Computed values

I2O5 (P21/c) | r²SCAN | C44: 16.8 GPa | C55: 16.8 GPa | C66: 25.6 GPa | C15: 1.4 GPa | C25: 2.3 GPa | C35: -2.5 GPa
AlGa2Ni5 (Cmmm, #65) | r²SCAN | C44: 98.7 GPa | C55: 106 GPa | C66: 126 GPa
NH4La(C2O4)(SO4)·H2O (P21/c, #14) | r²SCAN+rVV10 | C46: 4.4 GPa
CaHfS6Sc2 (R3, #146) | r²SCAN | C15: 4.1 GPa
C9H14Br2O2 (P-1, #2) | r²SCAN+rVV10 | C24: 1.3 GPa | C25: -0.3 GPa | C26: -0.1 GPa | C34: -0.6 GPa | C35: 2.0 GPa | C36: 0.5 GPa
Mg2RuY2 (I4/mmm, #139) | r²SCAN | C11: 127 GPa | C12: 26.7 GPa | C13: 41.5 GPa | C33: 55.5 GPa | C44: 41.1 GPa | C66: 25.1 GPa
Ag3Zn5 (Cmmm, #65) | r²SCAN | C44: 48.8 GPa | C55: 55.0 GPa | C66: 54.7 GPa
Ba2MgS3 (Pnma, #62) | r²SCAN+rVV10 | C11: 73.2 GPa | C12: 35.7 GPa | C13: 30.2 GPa | C22: 87.8 GPa | C23: 29.0 GPa | C33: 79.6 GPa
C10H10BaO8S2 (C2/c, #15) | r²SCAN+rVV10 | C44: 23.1 GPa | C55: 13.8 GPa | C66: 11.5 GPa | C15: 11.5 GPa | C25: 3.9 GPa | C35: -0.5 GPa
MgTi5S10 (P-1) | r²SCAN | C45: -0.7 GPa | C46: -1.2 GPa | C56: 16.6 GPa
CuMoO4 (P-1) | r²SCAN | C11: 240 GPa | C12: 49.0 GPa | C13: 115 GPa | C22: 60.3 GPa | C23: 63.9 GPa | C33: 228 GPa
Ti4TaRu (C2/m) | r²SCAN | C44: 62.9 GPa | C55: 55.7 GPa | C66: 73.2 GPa | C15: 0.7 GPa | C25: -11.1 GPa | C35: -3.5 GPa
Al2Cs2O10Si3 (Fdd2, #43) | r²SCAN | C44: 20.7 GPa | C55: 18.2 GPa | C66: 41.4 GPa
Ag6F12V (R-3, #148) | r²SCAN | C15: -0.8 GPa
CuGe3Y3 (C2/m, #12) | r²SCAN | C46: 3.3 GPa
CaFeOSe (Cmc21) | r²SCAN | C44: 23.7 GPa | C55: 27.0 GPa | C66: 43.0 GPa
zirconium pentatelluride (Cm, #8) | r²SCAN+rVV10 and r²SCAN | C11: 52.3 GPa | C12: 16.4 GPa | C13: 3.8 GPa | C22: 84.7 GPa | C23: 9.2 GPa | C33: 29.9 GPa
AgCr2O8Y (I-4, #82) | r²SCAN | C11: 163 GPa | C12: 79.1 GPa | C13: 77.7 GPa | C33: 149 GPa | C44: 38.0 GPa | C66: 47.4 GPa
Ti2TaC2 (C2/c) | r²SCAN | C46: 24.5 GPa
InRh2Zr (I4/mmm, #139) | r²SCAN | C11: 253 GPa | C12: 139 GPa | C13: 153 GPa | C33: 251 GPa | C44: 90.5 GPa | C66: 112 GPa
Ag2SSnTe3Zn (Cm, #8) | r²SCAN+rVV10 | C11: 74.2 GPa | C12: 28.5 GPa | C13: 42.2 GPa | C22: 76.8 GPa | C23: 45.5 GPa | C33: 66.9 GPa
Ag2BaS2Se2Sn (C2, #5) | r²SCAN+rVV10 | C11: 52.7 GPa | C12: 34.2 GPa | C13: 21.5 GPa | C22: 92.2 GPa | C23: 35.0 GPa | C33: 51.4 GPa
calcium tantalum oxynitride (Pmc21, #26) | r²SCAN | C44: 82.0 GPa | C55: 116 GPa | C66: 104 GPa
Bi2STe2 (P21/m, #11) | r²SCAN+rVV10 | C11: 83.0 GPa | C12: 18.1 GPa | C13: 27.6 GPa | C22: 44.2 GPa | C23: 25.1 GPa | C33: 57.0 GPa
CuNbS4Ta (P3m1, #156) | r²SCAN+rVV10 | C11: 204 GPa | C12: 60.3 GPa | C13: 19.1 GPa | C33: 95.5 GPa
BaFeH8Mg2 (P-3m1, #164) | r²SCAN | C11: 125 GPa | C12: 25.9 GPa | C13: 24.1 GPa | C33: 102 GPa | C44: 37.7 GPa | C14: -5.7 GPa
Y2InSn (P21/m) | r²SCAN | C44: 64.1 GPa | C55: 39.2 GPa | C66: 32.1 GPa | C15: -14.0 GPa | C25: 7.6 GPa | C35: 1.7 GPa
C20H14F4O4 (P-1) | r²SCAN+rVV10 | C11: 13.1 GPa | C12: 9.2 GPa | C13: 11.1 GPa | C22: 66.6 GPa | C23: 19.9 GPa | C33: 16.2 GPa
K2Cu(C2O4)2·4H2O (P21/c, #14) | r²SCAN+rVV10 | C11: 25.8 GPa | C12: 21.0 GPa | C13: 15.6 GPa | C22: 43.7 GPa | C23: 22.6 GPa | C33: 61.6 GPa
BiLaSi (Cmcm, #63) | r²SCAN+rVV10 | C11: 94.5 GPa | C12: 20.9 GPa | C13: 34.7 GPa | C22: 67.3 GPa | C23: 21.1 GPa | C33: 67.5 GPa
Fe2V5 (C2/m, #12) | r²SCAN | C46: -5.0 GPa
CrPd2Rh (P4/mmm, #123) | r²SCAN | C11: 261 GPa | C12: 146 GPa | C13: 155 GPa | C33: 268 GPa | C44: 112 GPa | C66: 105 GPa